DFT results

AgCu2AsS4 (I-42m), Ag on Cu's site, in the growth that favours it most
functional: r2SCAN with HSE06 band edges
formation energy with Fermi level in mid gap: 0.04 eV

stannite-type copper zinc tin sulfide, Al at the Zn position, at the allowed chemical potentials that minimize its formation energy
functional: r2SCAN with HSE06 band edges
formation energy with Fermi level in mid gap: 0.42 eV